C13H14FeO5 in P-1; hybrid DFT (HSE06); theoretical energy gap 5.07 eV
vanadium selenide (V₃Se₄) in C2/m, monoclinic; hybrid DFT (HSE06); theoretical energy gap 0.48 eV
silicon carbide in Imm2, orthorhombic, +1.5% biaxial strain in the (001) plane; hybrid DFT (HSE06); theoretical energy gap 1.06 eV; vs measured: unstrained SiC (4H, P63mc): band gap 3.26 eV (below 5 K)
thallium vanadium oxide (Tl₅VO₅) in I4̄, tetragonal; hybrid DFT (HSE06); theoretical energy gap 2.27 eV
Y₄AuTeS₂ in P2/m, monoclinic; DFT (r2SCAN); theoretical energy gap 0.00 eV
lithium sulfide in P6₃/mmc, hexagonal; DFT (r2SCAN); theoretical energy gap 4.34 eV
NbCr4Al in F-43m; hybrid DFT (HSE06); theoretical energy gap 0.00 eV
CuPSe₄ in C2/c, monoclinic; r2SCAN+rVV10; theoretical energy gap 0.74 eV
dicopper tin trisulfide in Imm2, orthorhombic; HSEsol (remark: doubtful); theoretical energy gap 0.59 eV
Ti₄CN₃ in P2/c, monoclinic; hybrid DFT (HSE06); theoretical energy gap 0.00 eV
LiMgGa2Br5 in Cmc21; r2SCAN+rVV10; theoretical energy gap 2.46 eV
La₂Mn₂O₃Te₂ in I4/mmm, tetragonal; LDA+U; theoretical energy gap 1.49 eV